Cs₂RbAs (#216)
functional: r2SCAN meta-GGA
volumetric mass density: 4.28 g/cm^3
atomization energy per atom: 1.64 eV per atom

Cs₂TlCl₆ (#225)
functional: r²SCAN+rVV10
heat of formation: -1.49 eV per atom

KBiS₂ (#166)
functional: PET-OMAD-S (machine-learned potential)
remark: without LO-TO splitting
maximum zone-center phonon frequency (no LO-TO splitting): 246 cm^-1

Cs₂Pd₃Hg₄Tl (#166), (0001)-oriented surface
functional: r2SCAN meta-GGA
surface formation energy: 0.07 J/m^2